Computed values

YBi3Ru4O14 (R-3m) by DFT-r2SCAN -> formation enthalpy -1.5 eV per atom
Ta4Nb3 (P6/mmm) by TPSS (remark: doubtful: it includes the strain energy of another functional's geometry) -> formation enthalpy 0.2 eV per atom
H2S (Pbcm) by r2SCAN+D4 -> formation enthalpy -0.2 eV per atom
Y2In3Ge (Pmm2) by DFT-r2SCAN -> formation enthalpy -0.5 eV per atom